DFT results

compound	symmetry	theory	result
Pd$_6$NiAl$_2$	Fmmm	r²SCAN	unit cell volume 503.9 Å³; number of atoms in the cell 36
W$_5$Si$_2$	Cmmm	r²SCAN	cell volume (Z = 2) 207.2 Å³